## Cs2NaGaF6 (space group Fm-3m)
PBE results
density: 4.52 g/cm³
energy above competing phases: 9 meV/atom
cohesive energy: 4.00 eV/atom

## SrCaGaTaO6 (space group I-4)
PBEsol results
remark: doubtful
hole mass (harmonic mean over directions): 2.013 m_e